TiNBr/HfSe3 heterobilayer by r2SCAN+rVV10 with HSE06 band edges (remark: unreliable, as it has next to no gap) => conduction band lineup (top layer measured from the bottom layer) -0.739 eV
WSeTe/PbFI heterobilayer by r2SCAN+rVV10 with HSE06 band edges => conduction band lineup (top layer measured from the bottom layer) 1.03 eV